First-principles data

[r2SCAN+rVV10] Rb2KNpCl6 (P2_1/c): net spin moment = 0.4 Bohr magnetons per atom
[r2SCAN meta-GGA] VNi15Ge4 (P4/mmm): net spin moment = 0.0 Bohr magnetons per atom
[r2SCAN meta-GGA] SrNi4Si (Pnma) (remark: the magnetic order is undecided): net spin moment = 0.2 Bohr magnetons per atom
[r2SCAN meta-GGA] Ca2VO4 (I4/mmm), lattice parameters set to Sr2VO4 values: net spin moment = 0.1 Bohr magnetons per atom
[DFT (PBE)] rhombohedral BiFeO3 (R3c) (remark: in its own antiferromagnetic order): net spin moment = 0.0 Bohr magnetons per atom; vs lab value: BiFeO3 (perovskite): saturation moment per atom = 0.01 μB (in a saturating field, 5 K, weak ferromagnetism of canted antiferromagnet, epitaxial film, SQUID magnetometry)
[DFT-LDA] Ti3Pd2PtIn3 (P-62m): net spin moment = 0.0 Bohr magnetons per atom
[r2SCAN meta-GGA] Ag2Mn3S6 (C2/m): net spin moment = 1.0 Bohr magnetons per atom
[HSE06 hybrid DFT] Al8As7P (F-43m): net spin moment = 0.0 Bohr magnetons per atom
[DFT (PBEsol)] Co2V2O7 (C2/m), (110) surface, 9.8 Å film: net spin moment = 0.5 Bohr magnetons per atom
[r2SCAN meta-GGA] La2MgGa3 (Fmmm): net spin moment = 0.1 Bohr magnetons per atom
[r2SCAN meta-GGA] L11 PdAg: net spin moment = 0.0 Bohr magnetons per atom
[r2SCAN meta-GGA] AgNiF4 (P2_1/c), up-up-down-down antiferromagnetic order: net spin moment = 0.0 Bohr magnetons per atom
[r2SCAN+rVV10] K2TeI2Cl4 (I4/m): net spin moment = 0.0 Bohr magnetons per atom
[rev-vdW-DF2] Ba5BiC6H6TeIF10 (P3): net spin moment = 0.0 Bohr magnetons per atom
[r2SCAN+rVV10] BSb (F-43m): net spin moment = 0.0 Bohr magnetons per atom
[r2SCAN meta-GGA] Zr5O2 (C2/c): net spin moment = 0.0 Bohr magnetons per atom
[r2SCAN meta-GGA] SrAlSiN3 (Cc): net spin moment = 0.0 Bohr magnetons per atom
[r2SCAN meta-GGA] NiPtCu (Imm2): net spin moment = 0.4 Bohr magnetons per atom
[r2SCAN+U] CuMnPtO6 (C2/c): net spin moment = 0.0 Bohr magnetons per atom
[r2SCAN+U] Bi2NiTcO6 (P2_1/c): net spin moment = 0.1 Bohr magnetons per atom
[r2SCAN meta-GGA] BaSc11Zr4N16 (I4/mmm): net spin moment = 0.0 Bohr magnetons per atom
[HSE06 hybrid DFT] La3CeCu2O8 (Amm2), at 4 GPa: net spin moment = 0.0 Bohr magnetons per atom
[optB88-vdW] Fe2CoGa (F-43m): net spin moment = 1.3 Bohr magnetons per atom; vs lab value: Fe2CoGa (L2_1, Fm-3m): saturation moment per atom = 1.27 μB
[r2SCAN meta-GGA] CrFe3B2 (Fmm2): net spin moment = 1.2 Bohr magnetons per atom